{"formula": "LiBeAs", "sg": "P4/nmm, no. 129", "xc": "ensemble Monte Carlo (on r2SCAN's valleys corrected by HSE06)", "electron drift velocity vd at E = 100 kV/cm [10⁷ cm/s]": 1.50}